DFT results

Crystal	Symmetry	System	Theory	Ru Mössbauer shift δ (w.r.t. Ru metal) [mm/s]	Nuclear quadrupole coupling constant of ruthenium [mm/s]	Electric field gradient (EFG) Vzz at ruthenium nuclei [×10²¹ V/m²]	η of the EFG at Ru
BaRu(BO3)2	R-3	99Ru Mössbauer parameters	DFT-r2SCAN	-0.30	-1.63	-21.0	0.00
RuRh3	P4/mmm	99Ru Mössbauer parameters	DFT-r2SCAN	-0.03	-0.07	-0.95	0.00